| Compound | Symmetry | Theory | Remark | Result |
|---|---|---|---|---|
| ordered NdNiGe₀.₅Si₀.₅ | P6̄m2, no. 187 | PBEsol | - | unit cell volume (6 atoms) 113.4 Å³; volume per atom 18.90 Å³ |
| LaCo2In2B | P4/mmm | r²SCAN | - | unit cell volume 104.5 Å³; number of formula units Z 1 |
| ordered Mg₀.₁₂₅Cd₀.₅Hg₀.₃₇₅Se | P3m1, no. 156 | PET-MAD-S 1.6+D3(BJ) (machine-learned potential) | - | volume of the unit cell (16 atoms) 454.4 Å³; volume per atom 28.40 Å³ |
| indium gallium nitride InGa₆N₇ | R3m, no. 160 | r²SCAN | - | cell volume V (hexagonal axes, 42 atoms) 504.3 Å³ |
| TaMoS2Se2 | P-6m2 | PBE+D3(BJ) | - | unit cell volume (6 atoms) 115.5 Å³; volume per atom 19.25 Å³ |
| Sr-Pd-Sn compound Sr₂Pd₂Sn | Fdd2, no. 43 | r²SCAN | - | volume of the conventional unit cell (40 atoms) 1037 Å³; volume per atom 25.92 Å³ |
| Sc-Pt-Ni-Ga compound ScPtNiGa | P6̄m2, no. 187 | r²SCAN | - | cell volume 125.8 Å³; number of formula units Z 2 |
| ReWSeTe₃ | P3m1, no. 156 | rev-vdW-DF2 | - | volume of the unit cell (Z = 1) 146.3 Å³; volume per atom 24.39 Å³ |
| Rh-Sn-Pb compound Rh₆SnPb | Cmmm, no. 65 | PBEsol | doubtful: it relaxed to a cell whose proportions differ from the given one's by over 8% | conventional cell volume 243.1 Å³; number of atoms in the cell 16; volume per atom 15.20 Å³ |
| lanthanum palladium silicide LaPd₂Si₃ | P6/mmm, no. 191 | r²SCAN | - | unit cell volume 103.4 Å³; number of formula units Z 1 |
| Al₂PSb | P4̄m2, no. 115 | optPBE-vdW | - | unit cell volume 101.5 Å³; number of formula units Z 1 |
| Ti-Nb-Rh compound Ti₅NbRh₂ | P4̄m2, no. 115 | r²SCAN | - | unit cell volume (Z = 1) 127.0 Å³ |
| Mg-Ga-Sn compound Mg₂Ga₂Sn | P4/mbm, no. 127 | r²SCAN | - | cell volume V (10 atoms) 203.8 Å³ |
| AuCu3-type Pt₃Lu | - | rSCAN | - | unit cell volume 66.91 Å³; number of atoms in the cell 4; volume per atom 16.73 Å³ |
| Ta-W-Ti compound Ta₂W₃Ti₂ | R3̄m, no. 166 | PET-MAD-S 1.6 (machine-learned potential) | - | volume of the unit cell (hexagonal axes) 348.7 Å³; number of atoms in the cell 21 |
| lead copper selenide PbCuSe₂ | P4/mmm, no. 123 | r²SCAN | - | conventional cell volume (Z = 1) 92.85 Å³ |